The (010) surface of Pb3CdSSe3 [Cm] (8.4 Å film) was studied in HSE06, where its surface energy per unit area equals 0.19 J/m2.
Within r2SCAN, the (110) surface of RuO2 [P42/mnm] is found to have a surface energy per unit area of 1.25 J/m2.